With r2SCANh, we obtain for monoclinic BaSrGeSe₄ (Pm) (remark: doubtful: it includes the strain energy of another functional's geometry) a ΔH_mix relative to Ba₂GeSe₄ (P21/m) and Sr₂GeSe₄ (P21/m) of 8.885 meV atom⁻¹.